Simulation summary

InSc2Zn3 (Fmmm) by r2SCAN meta-GGA => indium 5p occupation number per atom 3.2, centroid of the occupied In 5p PDOS (E_F = 0) -2.60 eV
N6Na3PuTh2 (C2/m) by r2SCAN meta-GGA => thorium 6d occupation number per atom 1.8, Th 6d-band center vs. VBM (occupied states) -2.50 eV, thorium 5f occupation number per atom 0.7, Th 5f-band center vs. VBM (occupied states) -1.48 eV, plutonium 6d occupation number per atom 1.9, Pu 6d-band center vs. VBM (occupied states) -2.91 eV
CuPdSnY (F-43m) by r2SCAN meta-GGA => tin 5s occupation number per atom 1.3, centroid of the occupied Sn 5s PDOS (E_F = 0) -7.98 eV, tin 5p occupation number per atom 3.1, centroid of the occupied Sn 5p PDOS (E_F = 0) -3.08 eV
Cl5O4Re2 (P-1) by r2SCAN+rVV10 => rhenium 5d occupation number per atom 4.2, Re 5d-band center vs. VBM (occupied states) -5.60 eV, oxygen 2p occupation number per atom 4.5, O 2p-band center vs. VBM (occupied states) -4.40 eV, chlorine 3p occupation number per atom 5.3, Cl 3p-band center vs. VBM (occupied states) -2.74 eV
Ir4Lu5Si10 (P4/mbm) by r2SCAN meta-GGA => lutetium 5d occupation number per atom 2.3, centroid of the occupied Lu 5d PDOS (E_F = 0) -3.41 eV, lutetium 4f occupation number per atom 14, centroid of the occupied Lu 4f PDOS (E_F = 0) -4.83 eV, iridium 5d occupation number per atom 8.1, centroid of the occupied Ir 5d PDOS (E_F = 0) -3.80 eV
BaGa3Rh2 (Cmcm) by r2SCAN meta-GGA => barium 5p occupation number per atom 5.9, centroid of the occupied Ba 5p PDOS (E_F = 0) -13.69 eV, rhodium 4d occupation number per atom 8.4, centroid of the occupied Rh 4d PDOS (E_F = 0) -2.55 eV, gallium 4s occupation number per atom 1.2, centroid of the occupied Ga 4s PDOS (E_F = 0) -6.79 eV
Ba2N3Nb (C2/c) by r2SCAN meta-GGA => barium 5p occupation number per atom 5.9, Ba 5p-band center vs. VBM (occupied states) -11.94 eV, niobium 4d occupation number per atom 3.3, Nb 4d-band center vs. VBM (occupied states) -2.51 eV, nitrogen 2p occupation number per atom 4.4, N 2p-band center vs. VBM (occupied states) -1.44 eV
In5NiPd6 (Immm) by r2SCAN meta-GGA => nickel 3d occupation number per atom 8.8, centroid of the occupied Ni 3d PDOS (E_F = 0) -1.39 eV, palladium 4d occupation number per atom 9.4, centroid of the occupied Pd 4d PDOS (E_F = 0) -3.29 eV, indium 5s occupation number per atom 1.0, centroid of the occupied In 5s PDOS (E_F = 0) -6.74 eV
Ag2In (C2/c) by r2SCAN meta-GGA => silver 4d occupation number per atom 9.8, centroid of the occupied Ag 4d PDOS (E_F = 0) -5.13 eV, indium 5s occupation number per atom 1.3, centroid of the occupied In 5s PDOS (E_F = 0) -5.88 eV, indium 5p occupation number per atom 2.5, centroid of the occupied In 5p PDOS (E_F = 0) -3.43 eV
CuMg6Zn (I4/mmm) by r2SCAN meta-GGA => copper 3d occupation number per atom 9.9, centroid of the occupied Cu 3d PDOS (E_F = 0) -3.28 eV, zinc 3d occupation number per atom 10, centroid of the occupied Zn 3d PDOS (E_F = 0) -7.78 eV
In6Pd2Rh (P-3m1) by r2SCAN meta-GGA => indium 5p occupation number per atom 1.9, centroid of the occupied In 5p PDOS (E_F = 0) -3.22 eV
Ba5S17Sb8 (C2/c) by r2SCAN+rVV10 => barium 5p occupation number per atom 6.0, Ba 5p-band center vs. VBM (occupied states) -12.14 eV, antimony 5s occupation number per atom 1.8, Sb 5s-band center vs. VBM (occupied states) -8.13 eV, antimony 5p occupation number per atom 2.4, sulfur 3p occupation number per atom 4.9